Calculated properties

Formula  Symmetry  Case  Theory  Remark  Result
ordered In0.2Ga0.8Sb  R3m, rhombohedral  holes in the valence band  HSE06+SOC  -  maximum power factor divided by relaxation time at 300 K 2.4 ×10¹⁰ W/(m K² s); maximum power factor divided by relaxation time at 600 K 6.8 ×10¹⁰ W/(m K² s); maximum power factor divided by relaxation time at 900 K 14 ×10¹⁰ W/(m K² s)
DyAsS  Pnma, orthorhombic  holes in the valence band  HSE06  -  maximum power factor divided by relaxation time at 600 K 15 ×10¹⁰ W/(m K² s); maximum power factor divided by relaxation time at 900 K 44 ×10¹⁰ W/(m K² s)
Zn2SiSe4  I-42m, tetragonal  electrons as charge carriers  r2SCAN+SOC  -  peak thermoelectric power factor per relaxation time at 300 K for a thermopower magnitude of 100 μV/K or more 2.1 ×10¹⁰ W/(m K² s); peak thermoelectric power factor per relaxation time at 600 K for a thermopower magnitude of 100 μV/K or more 5.8 ×10¹⁰ W/(m K² s)
SrMgBiF  P4/nmm, tetragonal  electrons as charge carriers  r2SCAN+SOC  The undoped crystal's own electrons and holes change the coefficient by 10 μV/K or more up to 10¹⁸ per cm³ at 900 K, and the second set's often at heavier doping and lower temperature too. Those values hang on the gap, and on giving electrons and holes the same relaxation time. r2SCAN usually makes a gap too narrow. HSE06 gives these bands a gap of 0.78 eV  peak thermoelectric power factor per relaxation time at 300 K for a thermopower magnitude of 100 μV/K or more 3.3 ×10¹⁰ W/(m K² s); peak thermoelectric power factor per relaxation time at 600 K for a thermopower magnitude of 100 μV/K or more 22 ×10¹⁰ W/(m K² s)